Calculated properties

r2SCAN gives tetragonal SnLi8Si (space group I41/a) a volumetric mass density of 2.00 g/cm3, an energy relative to competing phases of 25 meV/atom, a cohesion energy of 2.35 eV/atom and a total DOS at the Fermi energy of 0.13 per eV per atom.
PBE gives L12 AlHf3 a volumetric mass density of 11.44 g/cm3, a cohesion energy of 5.90 eV/atom and a total DOS at the Fermi energy of 0.82 per eV per atom.
r²SCAN+rVV10 predicts that monoclinic CuSO4·H2O (space group C2/c) has a volumetric mass density of 3.46 g/cm3, an energy relative to competing phases of 7 meV/atom and a cohesion energy of 4.12 eV/atom.
r2SCAN gives tetragonal Be2RuV (space group I4/mmm) (ISPIN = 1) a volumetric mass density of 6.62 g/cm3, a cohesion energy of 4.79 eV/atom and a total DOS at the Fermi energy of 0.46 per eV per atom.
r2SCAN predicts that tetragonal Cd3Li2SiAs4 (space group P-42m) has a volumetric mass density of 5.06 g/cm3, an energy relative to competing phases of 41 meV/atom and a cohesion energy of 2.65 eV/atom.
r²SCAN+rVV10 predicts that Gd2CBr2 (space group P-3m1) has a volumetric mass density of 6.62 g/cm3 and a cohesion energy of 5.31 eV/atom.
r²SCAN+rVV10 gives BaCuP (space group P213) a volumetric mass density of 5.67 g/cm3, an energy relative to competing phases of 19 meV/atom and a cohesion energy of 4.18 eV/atom.
r2SCAN gives orthorhombic Be2OsScB2 (space group Cmmm) (ISPIN = 1) a volumetric mass density of 7.17 g/cm3, a cohesion energy of 5.65 eV/atom and a total DOS at the Fermi energy of 0.34 per eV per atom.